Simulation summary

We ran r2SCAN on Cu₁₉Ge [P4/mmm, #123] and found that its cell volume is 232.4 Å³ and its number of formula units Z is 1.

We ran r2SCAN on GeSn7 [P-43m] and found that its cell volume is 269.4 Å³ and its number of formula units Z is 1.

We ran PBEsol on MnPt₂Ni₉ [P3̄m1, #164] and found that its cell volume is 137.1 Å³ and its number of formula units Z is 1.

When MoRhAl [I4mm, #107] is calculated with LDA, the cell volume (Z = 2) is 82.85 Å³ and the volume per atom is 13.81 Å³.